AcCuSbH [P3m1]
functional: r2SCAN shifted to the HSE06 gap
static refractive index n(0): 3.65
electronic dielectric constant: 13.3
n at 589 nm: 5.79
long-wavelength birefringence: 0.079
birefringence Δn at 589 nm: 0.923
absorption threshold for vertical transitions at α = 1 μm⁻¹: 1.71 eV

Y3MoC3 [Cmcm], neutral Mo vacancy, 28-atom cell, from the pure elements
functional: HSE
remark: doubtful: it includes the strain energy of another functional's geometry
formation energy: 5.6 eV

EuGeLi2SSe3 [Cm, no. 8]
functional: r2SCAN shifted to the HSE06 gap
calculated absorption onset energy minus bandgap: 0.09 eV
absorption threshold for vertical transitions at α = 10 μm⁻¹: 2.74 eV
linear absorption coefficient (direct transitions, 589 nm): 3.6 per μm
theoretical maximum power conversion efficiency of a 0.5 μm thick solar cell from direct absorption: 20.9 %

Sc5Sn4 [P63/mcm]
functional: r²SCAN
mean atomic volume: 23 Å³ per atom

CrO7P2Sr [P2_1/c, no. 14]
functional: r2SCAN+U
elastic modulus c44: 30.7 GPa
elastic modulus c55: 45.0 GPa
elastic modulus c66: 40.0 GPa
elastic modulus c15: -12.4 GPa
elastic modulus c25: -7.1 GPa
elastic modulus c35: -9.8 GPa

CaNi2Sn [P6_3/mmc, no. 194]
functional: r²SCAN
main component V_zz of the EFG tensor at Ca: -3.67 ×10²¹ V/m²
asymmetry parameter of the electric field gradient at Ca: 0.00
size of the Ca NMR quadrupolar coupling C_Q: 3.62 MHz
highest zero-field quadrupole resonance frequency of the Ca nuclei: 0.775 MHz
main component V_zz of the EFG tensor at Ni: 2.94 ×10²¹ V/m²
asymmetry parameter of the electric field gradient at Ni: 0.00

TeAt2 [P1]
functional: r2SCAN+rVV10
average Bader charge of Te: 0.11 e
average Bader charge of At: -0.06 e

As5BrSr8 [I-4, no. 82]
functional: r2SCAN+rVV10
formation enthalpy: -1.5 eV per atom

Bi2CaPd9 [P4/mmm, no. 123]
functional: r²SCAN
remark: metallic, and in good metals electrons carry most of the heat
B/G ratio: 2.87
longitudinal wave velocity: 4.10 km s⁻¹
shear-wave speed c_s: 2.00 km s⁻¹
average acoustic velocity: 2.25 km s⁻¹
Debye characteristic temperature: 259 K
amorphous limit of the lattice thermal conductivity: 0.68 W/(m K)

Ag2Br6Hf [R-3, no. 148]
functional: r2SCAN+rVV10 shifted to the HSE06 gap
absorption threshold for vertical transitions at α = 1 μm⁻¹: 3.75 eV
calculated absorption onset energy minus bandgap: 0.14 eV
absorption threshold for vertical transitions at α = 10 μm⁻¹: 3.86 eV
linear absorption coefficient (direct transitions, 589 nm): 0.00 per μm
theoretical maximum power conversion efficiency of a 0.5 μm thick solar cell from direct absorption: 0.4 %

CuPd2Pt [Cmcm, no. 63]
functional: r²SCAN
electronic density of states at the Fermi level N(E_F): 1.25 per eV per atom

NbTaW6 [Cmmm, no. 65]
functional: GGA-PBEsol
formation enthalpy: -0.1 eV per atom

quartz (silica) [P3_221, no. 154], S-Ge pair (S_O–Ge_Si)
functional: PBE0
binding energy for Ge_Si[0] + S_O[+] ⇌ (Ge_Si-S_O)[+] (positive if bound): 0.45 eV
binding energy for Ge_Si[0] + S_O[0] ⇌ (Ge_Si-S_O)[0] (positive if bound): 0.67 eV
binding energy for Ge_Si[-] + S_O[0] ⇌ (Ge_Si-S_O)[-] (positive if bound): 1.03 eV

Ge2In3La3Ru [P-62m, no. 189]
functional: r²SCAN
La 5d orbital occupancy per atom: 2.1
occupied La 5d band center relative to the Fermi level: -2.22 eV
La 4f orbital occupancy per atom: 0.2
occupied La 4f band center relative to the Fermi level: -1.55 eV
Ru 4d orbital occupancy per atom: 7.4
occupied Ru 4d band center relative to the Fermi level: -1.65 eV

Nb3Au(100) on a Bi2O3(010) substrate
functional: r2SCAN+rVV10 with HSE06 band edges
remark: this method failed a lab check: a barrier's change between two metals on one substrate
n-SBH: 0.850 eV
p-SBH: 2.21 eV

AsKO5Zr [C2/c, no. 15]
functional: r²SCAN
ρ_calc: 4.060 g/cm3
average distance from each atom to its closest neighbor: 1.873 angstrom
lattice constant a: 7.173 angstrom
unit-cell parameter b: 9.436 angstrom
c: 7.625 angstrom
angle between the a and c axes of the conventional cell: 115.3 °

Nb2Se3(10-1) deposited on PbTe(100)
functional: r2SCAN+rVV10
closest atomic contact across the interface: 3.37 angstrom
interfacial dipole energy: 0.35 eV

Al5Co24 [I-43m, no. 217]
functional: r²SCAN
net magnetization: 1.4 Bohr magnetons per atom

Cr3Se8Sn2 [C2/m, no. 12]
functional: r²SCAN
remark: without LO-TO splitting
highest Γ-point phonon frequency: 276 cm-1

Nb4Se8V [P6_3/mmc, no. 194]
functional: r2SCAN+rVV10
ρ_calc: 6.60 g/cm3
energy of cohesion: 5.23 eV per atom
DOS at the Fermi level: 0.388 per eV per atom

brookite titanium dioxide [Pbca, no. 61], [001], [100] shear strain component = +1.8%
functional: r²SCAN
conduction-band effective mass: 1.36 m_e
expt.: unstrained TiO2 (anatase, I41/amd): electron mass 1 m_e (smallest effective mass, slightly oxygen-deficient)

Al8Mn4Y [I4/mmm, no. 139]
functional: r²SCAN
remark: metallic, and in good metals electrons carry most of the heat
B/G ratio: 1.16
longitudinal wave velocity: 6.91 km s⁻¹
shear-wave speed c_s: 4.38 km s⁻¹
average acoustic velocity: 4.82 km s⁻¹
Debye characteristic temperature: 575 K
amorphous limit of the lattice thermal conductivity: 1.4 W/(m K)

Li3PaBr8 [R-3m]
functional: HSE
calculated minimum direct band gap: 2.61 eV
calculated E_g^SOC: 2.36 eV
calculated min. direct gap (incl. SOC): 2.37 eV

CoCuRuTi3 [P4mm, no. 99]
functional: SCAN
D(E) averaged from about 0.4 eV below to about 0.4 eV above E_F: 0.840 states/eV per atom